DFT-r2SCAN gives orthorhombic Al2BP3 (space group Imm2) a volume of the unit cell (12 atoms) of 208.1 Å³.

DFT-HSE06 predicts that monoclinic AgGeBr3·H2O (space group Cc) has a conventional cell volume (32 atoms) of 980.2 Å³.

vdW-DF-cx gives orthorhombic Al2ZnNiIr2Ta3 (space group Amm2) a volume of the conventional unit cell of 269.1 Å³ and a number of formula units Z of 2.

DFT-PBEsol predicts that face-centered cubic copper has a unit cell volume (4 atoms) of 45.03 Å³.

DFT-PBE predicts that hexagonal titanium (Ti) (space group P6/mmm) has a cell volume of 51.20 Å³, a number of atoms in the cell of 3 and a volume per atom of 17.07 Å³.

r2SCAN+U gives Ni4UO8 (space group C2/m) a conventional cell volume of 301.3 Å³, a number of formula units Z of 2 and a volume per atom of 11.59 Å³.

DFT-r2SCAN gives Mg3CdIn5Ga3S16 (space group P1) a unit cell volume (28 atoms) of 594.2 Å³.

DFT-r2SCAN predicts that trigonal ZrBaSb2O8 (space group P-3m1) has a cell volume V of 216.1 Å³ and a number of formula units Z of 1.

r2SCAN+rVV10 predicts that rhombohedral Au4AgRb3Cs2 (space group R-3m) has a unit cell volume (hexagonal axes, Z = 3) of 1051 Å³.

DFT-HSE06 predicts that tetragonal SnCuLiMgSe4 (space group I-4) has a cell volume V of 398.3 Å³ and a number of atoms in the cell of 16.

DFT-r2SCAN predicts that orthorhombic PbCa3S4 (space group Pmmm) has a unit-cell volume of 193.2 Å³ and a number of formula units Z of 1.

DFT-PBEsol predicts that orthorhombic AlZn3Ti4 (space group Pmmm) has a cell volume V of 120.3 Å³ and a number of atoms in the cell of 8.

DFT-PBEsol gives rhombohedral Sn2RbAgO3 (space group R-3m) a conventional cell volume (hexagonal axes) of 415.5 Å³ and a number of atoms in the cell of 21.

DFT-PBEsol predicts that rhombohedral Cu2Pt3 (space group R-3m) has a unit cell volume (hexagonal axes, 15 atoms) of 206.1 Å³.

r2SCAN+rVV10 predicts that monoclinic V3Si2O8 (space group P21/c) has a unit cell volume of 280.5 Å³ and a number of atoms in the cell of 26.

DFT-r2SCAN gives orthorhombic Ga3Co2La (space group Cmcm) a volume of the conventional unit cell of 403.9 Å³ and a number of atoms in the cell of 24.